compound	symmetry	case	theory	remark	result
AsBiLu$_2$	R$\bar{3}$m, #166	+2.4% biaxial strain parallel to (0001), zero out-of-plane strain	r2SCAN	-	nearest-neighbor distance averaged over all atoms 2.971 Å; shortest As–X distance (X in the first shell) 2.926 Å; maximum first-shell As–neighbour separation r$_{max}$ 2.926 Å
InSe$_2$Sr	P1, #1	-	r2SCAN+rVV10 shifted to the HSE06 gap	-	theoretical absorption onset energy minus bandgap 0.05 eV; photon energy at which the direct absorption coefficient reaches 10 μm⁻¹ 2.88 eV; direct optical absorption coefficient α at λ = 589 nm 3.1 per μm; ideal PCE at 0.5 μm absorber thickness (direct transitions only) 25.4 %
CuTcF7	C2/c	-	r2SCAN	-	valence-band separation E$_{v1}$ − E$_{v2}$ within the VBM spin channel 0.10 eV
InP$_2$Pd$_7$Te$_2$	I4/mmm, #139	-	r2SCAN	-	bulk modulus B$_0$ 121 GPa
CrPd6Te2	I4mm	-	r2SCAN	-	Cr 3d orbital occupancy per atom 4.8; barycentre of the filled part of the Cr 3d band referenced to the Fermi energy -1.69 eV; Pd 4d orbital occupancy per atom 9.3; barycentre of the filled part of the Pd 4d band referenced to the Fermi energy -2.93 eV; Te 5s orbital occupancy per atom 1.8; barycentre of the filled part of the Te 5s band referenced to the Fermi energy -12.14 eV
PaPb$_2$Rb$_3$S$_6$	C2/m, #12	-	r2SCAN + SOC	-	hole-band spin splitting 0.00 meV; k-linear spin-splitting coefficient of the valence band 0.00 eV Å; CB spin splitting 0.00 meV; linear spin-splitting coefficient of the conduction band 0.00 eV Å
BaIrMgO$_6$	P312, #149	-	HSE06	-	theoretical E$_g$ (direct) 1.27 eV
As$_2$SSc$_3$	P$\bar{3}$m1, #164	+2.4% (0001) biaxial strain	PET-OMAD-S (machine-learned potential)	-	lowest Γ-point phonon frequency excluding acoustic modes (imaginary reported as negative) 118.7 cm^-1
F$_6$Fr$_2$ScTl	Fm$\bar{3}$m, #225	-	r2SCAN shifted to the HSE06 gap + SOC	-	photon energy at which the direct absorption coefficient reaches 10 μm⁻¹ 6.02 eV; direct optical absorption coefficient α at λ = 589 nm 0.00 per μm; ideal PCE at 0.5 μm absorber thickness (direct transitions only) 0.0 %
GeZr$_2$ (111) surface	I4/mcm, #140	-	LDA	-	work function 3.98 eV
amorphous La55Si36Y9 oxynitride with 20% N	-	-	r2SCAN	a learned potential made the glass	formation energy per atom (ΔE$_f$) -3.053 eV atom⁻¹
C$_5$H$_3$BrOS	P2$_1$/c, #14	-	r2SCAN+rVV10	-	ΔH$_f$ -0.06 eV atom⁻¹
In$_2$Pt$_4$Y$_3$	C2/m, #12	-	r2SCAN	-	11 component of the elastic stiffness tensor in Voigt notation 124 GPa; 12 component of the elastic stiffness tensor in Voigt notation 97.5 GPa; 13 component of the elastic stiffness tensor in Voigt notation 77.2 GPa; 22 component of the elastic stiffness tensor in Voigt notation 172 GPa; 23 component of the elastic stiffness tensor in Voigt notation 114 GPa; 33 component of the elastic stiffness tensor in Voigt notation 144 GPa
Mn$_2$NiTe$_4$	C2/m, #12	-	r2SCAN	-	Te 5p orbital occupancy per atom 4.5; barycentre of the filled part of the Te 5p band referenced to the Fermi energy -3.21 eV
La2MgNbO6	P21/c	-	HSE06	-	high-frequency dielectric constant ε$_∞$ 4.66; index of refraction (n) 2.16; Δn 0.051; reflectance R (hν < E$_g$) 0.135; electronic polarizability 16.9 Å³ per formula unit
XA-type CoFe$_2$Si (210) surface	-	-	PBEsol	-	surface energy per unit area 2.93 J m⁻²